When As₈Cd₇Sb₈Sn₈Zr (space group P1) is calculated with r2SCAN+rVV10, the unit cell volume is 1000 Å³ and the number of atoms in the cell is 32.

We ran DFT-HSE06 on SrZnBiF (space group P4/nmm) and found that its unit cell volume is 184.7 Å³, its number of formula units Z is 2 and its volume per atom is 23.09 Å³.

When Mg3Co2Ga (space group P4/mmm) is calculated with DFT-PBEsol, the volume of the unit cell is 89.32 Å³ and the number of formula units Z is 1.

When rubidium trisulfide (space group Cmc2₁) is calculated with r2SCAN+rVV10, the unit cell volume (Z = 4) is 589.2 Å³.